DFT results

RhY₃Si₃ (C2/m, #12)
functional: r²SCAN
avg. Bader vol. (Y): 16.2 Å3
avg. Bader vol. (Rh): 21.6 Å3
avg. Bader vol. (Si): 23.8 Å3

Al₂Ga₂PSb₃ (Cm, #8)
functional: r²SCAN
formation energy from the elements: -0.30 eV atom⁻¹

ZnGeAsP (Cc, #9), vacant As site (Va_As)
functional: r2SCAN with HSE06 band edges
remark: further charges may be stable
emission bandwidth at 300 K for electron capture by a center of charge 0: 0.25 eV

PuSrLi₂O₆ (R-3, #148)
functional: r2SCAN shifted to the HSE06 gap + spin-orbit coupling
theoretical blueshift of the absorption onset from the bandgap: 0.02 eV
direct-transition absorption onset at α = 10 × 10⁴ cm⁻¹: 2.27 eV
direct optical absorption coefficient α at λ = 589 nm: 0.00 per μm
ideal solar cell efficiency for a 0.5 μm thick absorber with direct absorption only: 15.8 %

a-ZrO (atomic ratio Zr:O = 33.3:66.7), Cu at an interstitial site (Cuᵢ), average over sites
functional: HSE
remark: this method missed its lab check; a learned potential made the glass; only 1 of 6 sites gave a value
E_t − E_V, vertical transition +1 → 0: 4.93 eV
vertical charge transition level below the CBM, charge +1 to 0: 0.05 eV

InAgYGd (F-43m, #216)
functional: r²SCAN
reflectance dip wavelength: 560 nm
dip reflectance: 47 %

LaP(100) (Fm-3m)/CaO(100) (Fm-3m)
functional: r2SCAN+rVV10
work of separation: 0.583 J/m²
shortest interfacial contact distance: 2.50 Å
interface dipole potential: 1.20 eV

Ni₃Zr₃Sb₄ (I-43d, #220)
functional: r²SCAN
EFG V_zz (Zr): 4.54 ×10²¹ V/m²
electric field gradient asymmetry η at the zirconium nucleus: 0.00
unsigned quadrupole coupling constant (QCC) of Zr: 19.3 MHz
highest-frequency Zr NQR line: 5.79 MHz
EFG V_zz (Ni): 1.77 ×10²¹ V/m²
electric field gradient asymmetry η at the nickel nucleus: 0.00